IrCo5W2 (Amm2) was studied in r²SCAN, where its net magnetic moment μ equals 0.00 Bohr magnetons per atom.
Within r²SCAN, a (001)-oriented surface of Au4Hf5 (I4/mmm) is found to have a surface energy per unit area of 1.39 J/m².
Within r2SCAN+rVV10, CaBaF (P4/nmm) is found to have an electric field gradient Vzz at Ba of -13.2 ×10²¹ V/m², an electric field gradient asymmetry η at the barium nucleus of 0.00, an absolute value of the nuclear quadrupole coupling constant of barium of 75.5 MHz, a highest pure quadrupole resonance frequency of barium of 37.7 MHz, an electric field gradient Vzz at Ca of -1.40 ×10²¹ V/m² and an electric field gradient asymmetry η at the calcium nucleus of 0.00.
Within r²SCAN, Cu2Sr2TeSeF2 (P4mm) is found to have a me* of 0.34 m0.
Within r²SCAN, AlAg2Sc3 (Cmmm) is found to have a g(EF) of 0.72 per eV per atom.
Within r2SCAN+rVV10, PrRbSe4 (P4/nbm) is found to have a cell volume per atom of 29.3 Å³ per atom.
Cl on the O site (ClO) in norsethite barium magnesium carbonate (R-3c) was studied in r2SCAN with HSE06 band edges (remark: further charges may be stable), where its E_ZPL (hole capture, initial charge 0) equals 3.49 eV, its Franck-Condon shift dFC for capture of a hole by a center of charge 0 equals 2.78 eV, its mean phonon energy of the q → q + 1 hole-capture transition with q = 0 equals 65 meV, its lower bound on the electron–phonon coupling strength (Huang–Rhys S) for hole capture at defect charge 0 equals 42.7 and its ΔEb (classical, nonradiative hole capture, q = 0) equals 0.05 eV.
AuRb2H5 (I4mm) was studied in WC, where its cell volume per atom equals 19.1 Å³ per atom.
Within GGA-PBEsol, Ag5La (F-43m) is found to have a DOS within ~0.2 eV of EF of 0.540 states/eV per atom, a Voigt–Reuss–Hill shear modulus of 29.34 GPa, an E_VRH of 79.88 GPa, a stiffness matrix element C11 of 132.5 GPa, a stiffness matrix element C12 of 77.51 GPa and a stiffness matrix element C44 of 30.65 GPa.
Within r2SCAN+rVV10, CeBr2Cl2 (P2/c) is found to have an electric field gradient Vzz at Cl of -4.60 ×10²¹ V/m², an electric field gradient asymmetry η at the chlorine nucleus of 0.49, an absolute value of the nuclear quadrupole coupling constant of chlorine of 9.09 MHz and a highest pure quadrupole resonance frequency of chlorine of 4.73 MHz.
Sr2Bi2O5 (P21/m) was studied in r2SCAN shifted to the HSE06 gap, where its static refractive index n(0) equals 2.06, its ε_inf equals 4.25, its 589 nm refractive index equals 2.15, its long-wavelength refractive-index anisotropy equals 0.066, its Δn at 589 nm equals 0.129 and its Abbe number equals 14.
RhMnSrP2 (I-4m2) was studied in r²SCAN, where its incompressibility equals 75 GPa.
Within r²SCAN, Al5CoSc (P4/mmm) (remark: metallic, and in good metals electrons carry most of the heat) is found to have a κel at 300 K from the Wiedemann–Franz relation of 68 W/m-K, a ratio of bulk to shear moduli (K/G) of 1.33, a compressional wave velocity of 7.82 km/s, a transverse speed of sound of 4.79 km/s, a Debye sound velocity vD of 5.29 km/s, a θ_Debye of 625 K and a lower limit of lattice thermal conductivity of 1.5 W/m-K.
A (10-12)-oriented surface of Sr3Ba2P3H (P63cm) was studied in r²SCAN, where its surface energy per unit area equals 0.53 J/m².
Au9Cu2Ba (I41/amd) was studied in r²SCAN, where its mean Ba Bader volume equals 24.3 Å3, its mean Cu Bader volume equals 11.8 Å3 and its mean Au Bader volume equals 19.9 Å3.
Within r2SCAN + SOC, electrons in the conduction band of molybdenum diphosphide (Cmc21) (remark: The undoped crystal's own electrons and holes change the coefficient by 10 μV/K or more up to 10²¹ per cm³ at 300 K, up to 10²¹ at 600 K and up to 10²¹ at 900 K, and the second set's often at heavier doping and lower temperature too. Those values, of which some even have their sign reversed, hang on the overlap, and on giving electrons and holes the same relaxation time. r2SCAN can close a real gap. HSE06 gives these bands no gap) is found to have a highest power factor normalised by the relaxation time at 300 K of 0.0065 ×10¹⁰ W/(m K² s), a highest power factor normalised by the relaxation time at 600 K of 0.29 ×10¹⁰ W/(m K² s) and a highest power factor normalised by the relaxation time at 900 K of 1.3 ×10¹⁰ W/(m K² s).
Within HSE, the Hf–W complex (HfIn–WIn) in c-indium sesquioxide (remark: Hf_In–W_In(+4) may not be converged; shallow levels aren't counted) is found to have a highest stable q of 4 e.
Within HSE06+D3, KNbO3 (Pm-3m) is found to have a calculated band gap of 2.91 eV.
Within r²SCAN, InGa4P3Sb2 (Imm2) is found to have a me* of 0.07 m0.
Within HSE, BiTl2KBr6 (R3) is found to have a calculated direct band gap of 3.96 eV, a bandgap calculated with spin–orbit coupling (SOC) of 3.05 eV and a calculated SOC-corrected minimum direct gap of 3.08 eV.
Al2Nb5C3 (R-3m) was studied in r²SCAN, where its incompressibility equals 201 GPa.
Pnma Ru2Si(100) on I-42d CaGeN2(110), fit 2 was studied in r2SCAN+rVV10 (remark: this method failed a lab check: work of separation), where its work of separation equals 2.89 J/m².
Within r²SCAN, MgGeB2O6 (C2/c) (temperature: 300 K) is found to have a lattice thermal conductivity κL in the a direction of 16 W/m-K, a b-direction phonon thermal conductivity kph of 12 W/m-K and a c-axis phonon thermal conductivity kph of 14 W/m-K.
Pt7VGe2 (I4/mmm) was studied in MACE-MPA-0 (machine-learned potential), where its lowest optical phonon frequency at Γ (imaginary shown as negative) equals 55.04 1/cm.